crystal & symmetry & functional & result \\
\hline
Sb4SeS5 & Cm, monoclinic & PET-OMAD-S+D3(BJ) (machine-learned potential) & unit-cell volume 455.1 Å³; number of formula units Z 2 \\
Sr2CaTi3Pd6Sb6 & Fdd2, orthorhombic & r2SCAN & unit-cell volume 3244 Å³; number of formula units Z 8 \\
Pt5NiGeSi2 & I-4m2, tetragonal & PBEsol & unit-cell volume (Z = 2) 273.9 Å³; volume per atom 15.21 Å³ \\
NH4ReCl6 & C2/c, monoclinic & r²SCAN+rVV10 & unit-cell volume 807.4 Å³; number of formula units Z 4; volume per atom 16.82 Å³ \\
Zr6NO & R-3 & PET-OMat-S (machine-learned potential) & unit-cell volume (hexagonal axes) 435.5 Å³; number of atoms in the cell 24 \\
K4PdO4 & I4/m, tetragonal & r2SCAN & unit-cell volume 325.1 Å³; number of formula units Z 2 \\
CdHgSSe & R3m & Stillinger-Weber (force field) & unit-cell volume (hexagonal axes) 316.4 Å³; number of atoms in the cell 12 \\
ZrCuSn & F-43m, cubic & PBE & unit-cell volume 242.9 Å³; number of formula units Z 4; volume per atom 20.24 Å³ \\
Tl3YbCl6 & P21/c, monoclinic & r²SCAN+rVV10 & unit-cell volume (20 atoms) 598.4 Å³ \\
ordered TiGe0.5Si1.5 & C222, orthorhombic & r2SCAN & unit-cell volume (24 atoms) 346.8 Å³ \\
Mo2FePt & P4/mmm, tetragonal & r2SCAN & unit-cell volume (Z = 1) 57.08 Å³ \\
Al4PAs2Sb & Cm & PBEsol & unit-cell volume (16 atoms) 379.8 Å³; volume per atom 23.74 Å³ \\